compound  space group  functional  result
β-MgMoO4  C2/m  r2SCAN+U  net spin moment 0.00 μB per atom
Sr2CsO6I  R-3  r2SCAN+D4  wavenumber of the lowest-lying optical phonon at the Brillouin zone centre (negative if imaginary) 52.01 cm⁻¹; average electronic part of the relative permittivity 3.085; mean long-wavelength refractive index 1.756; Δn (ne − no) 0.013
Pd8TaMg2  C2/m  r2SCAN meta-GGA  interband imaginary permittivity ε″ at 3 eV 16; interband imaginary permittivity ε″ at 5 eV 5.3
CrNb14Ti  Cmmm  r2SCAN meta-GGA  saturation magnetization 0.016 T; spin polarisation at the Fermi level -3 %
ZrNbW  Imma  r2SCAN meta-GGA  ⟨V_Bader⟩(Zr) 15.6 Å³; ⟨V_Bader⟩(Nb) 18.6 Å³; ⟨V_Bader⟩(W) 23.6 Å³
RbEu3F10  Fm-3m  r2SCAN meta-GGA  average on-site harmonic force constant for rubidium 34 N/m; average on-site harmonic force constant for europium 255 N/m; average on-site harmonic force constant for fluorine 88 N/m
Al3ZnZr2  P6_3/mmc  r2SCAN+D3(BJ)-ATM+SOC  DOS near EF (about ±0.4 eV) 0.512 states/eV per atom
Co3Pt5  Pmm2  SevenNet-0 (machine-learned potential)  shear modulus (VRH average) 46.62 GPa; polycrystalline Young's modulus (Hill) 130.0 GPa; Poisson's ratio νH in the Hill approximation 0.394; longitudinal sound velocity vl (polycrystalline) 3.997 km s⁻¹; shear sound speed (polycrystalline) 1.671 km s⁻¹; θD from elastic constants 231.7 K